K2SnAs2S6 (space group P-3)
functional: r²SCAN+rVV10
formation energy: -0.7 eV per atom

LiRh2Sn (space group Fm-3m, #225)
functional: PET-OMat-S (machine-learned potential)
formation energy: -0.6 eV per atom